DFT results

Q: What does PBEsol+DMFT give for SnInNb (No. 63)?
A: The theoretical band gap is 0.00 eV.

Q: What does r2SCAN give for an isolated W impurity in PtNi3Si4 (No. 11) (remark: it replaces Pt)?
A: The heat of solution at saturation is 1.13 eV and the change of volume is 0.5 Å³ per solute atom.

Q: What does r2SCAN give for GaLiTeS (No. 9)?
A: The energy above hull is 28 meV/atom, the cohesive energy is 3.35 eV/atom, the density is 3.98 g/cm³ and the formation energy with spin-orbit coupling is -0.937 eV/atom.

Task: estimate the r2SCAN result for Al2NiSi2 (No. 71).
Answer: plasma frequency 6.66 eV, rms Fermi velocity 10.9 ×10⁵ m/s, resistivity times mean free path 12.4 ×10⁻¹⁶ Ω m², lowest plasma frequency 5.01 eV, highest plasma frequency 7.63 eV and resistivity times mean free path along best axis 9.71 ×10⁻¹⁶ Ω m²

Q: What does r2SCAN with HSE06 band edges give for Na(K) in NbLaNaKO5 (No. 129) (at the defect's most favorable μ limit) (remark: further charges may be stable)?
A: The formation energy with Fermi level at valence band top (charge 0) is 0.39 eV.

Task: estimate the r2SCAN result for BaAg4Al6 (P-6m2).
Answer: mean Bader basin volume (Ba) 25.5 Å³, mean Bader basin volume (Ag) 26.3 Å³ and mean Bader basin volume (Al) 13.7 Å³

Q: What does r2SCAN with HSE06 band edges give for K(Ba) in NbAlBaO5 (No. 15) (at the defect's most favorable μ limit) (remark: further charges may be stable)?
A: The formation energy with Fermi level in mid gap is 0.35 eV.

Q: What does r2SCAN give for Ir6WZr (No. 187)?
A: The states at the Fermi level is 0.39 per eV per atom.

Q: What does r2SCAN give for LaMg2Ga2 (I4/mmm)?
A: The formation energy is -0.52 eV per atom.

Q: What does r2SCAN give for IrN2 (P21/c) (at 600 K)?
A: The frequency below which heat is carried (50%) is 122 cm-1 and the frequency below which heat is carried (90%) is 227 cm-1.

Task: estimate the r2SCAN result for PdCa (No. 62).
Answer: interband ε2 (3 eV) 6.7 and interband ε2 (5 eV) 4.5

Task: estimate the PBEsol result for In2CdCu2Se5 (No. 8) (+0.8% isotropic strain within the (001) plane).
Answer: volume 25.0 Å³ per atom

Task: estimate the r2SCAN with HSE06 band edges result for Sr(Ag) in AgGeSiP3 (No. 8) (remark: further charges may be stable).
Answer: transition level above valence band (+1/-1) 0.10 eV and transition level below conduction band (+1/-1) 0.22 eV

Q: What does HSE06 give for In4P3Bi (P-43m) (on the lattice of In4As3Bi)?
A: The theoretical band gap is 0.00 eV.

Q: What does r2SCAN give for Pd14MnTe (No. 38)?
A: The mean Bader charge (Mn) is 0.97 e, the mean Bader charge (Pd) is -0.09 e and the mean Bader charge (Te) is 0.32 e.

Task: estimate the r2SCAN+rVV10 result for Tl2Li2GeTe4 (No. 42).
Answer: mean electron effective mass 0.39 electron masses

Q: What does r2SCAN give for a (211)-oriented ThPt2O4 surface (No. 88) (remark: may be polar)?
A: The surface energy is 1.29 J/m².

Q: What does r2SCAN give for InZnBa (No. 194)?
A: The mean Bader charge (Ba) is 1.20 e, the mean Bader charge (Zn) is -0.45 e and the mean Bader charge (In) is -0.75 e.

Task: estimate the r2SCAN result for AuCuZn (P3m1).
Answer: density of states within about 0.2 eV of the Fermi level 0.270 states/eV per atom, mean Fermi velocity 11.54 10⁵ m/s, Drude plasma energy (mean over directions) 8.444 eV, Drude plasma energy (in the basal plane) 8.693 eV, Drude plasma energy (along c) 7.921 eV and resistivity times mean free path, ρλ (mean over directions) 8.456 10⁻¹⁶ Ω m²

Q: What does HSE06 + spin-orbit coupling give for Al0.75Ga0.25N/In0.3125Al0.6875N on GaN(0001)?
A: The electron barrier from the first layer into the second is -1.167 eV, the theoretical first layer's gap is 4.544 eV and the theoretical second layer's gap is 2.908 eV.

Task: estimate the r2SCAN result for Ba2Sr5Zn (Pbam).
Answer: nearest neighbours (Sr–Zn) 3.48 Å, nearest neighbours (Ba–Zn) 3.53 Å and nearest neighbours (Sr–Sr) 4.13 Å

Q: What does r2SCAN give for In2ZnPt3Zr3 (No. 38)?
A: The states at Fermi level with spin-orbit coupling is 0.29 per eV per atom.

Task: estimate the r2SCAN+rVV10 result for C4H10N4O6 (No. 14).
Answer: energy above hull 50 meV/atom, cohesive energy 4.53 eV/atom and density 1.74 g/cm³

Q: What does LDA give for GaB3As3Sb (P3m1)?
A: The lowest optical phonon at the zone centre (negative if imaginary) is 62.57 cm⁻¹.